First-principles data

DFT (PBEsol) gives Sc17CO6N10 in C2/m, No. 12 (wavelength: 555, thickness: 200) a colour coordinate b* of -13, a CIE 1976 a,b chroma of 13, a total solar absorptance of a smooth, flat surface of 52 %, a light transmittance τ_v of a layer of thickness 200 nm under daylight illumination of 5 %, a spectral bandwidth of optical hyperbolicity of 0.00 eV and a difference in reflectivity between polarization directions at a wavelength of 555 nm of 2 points.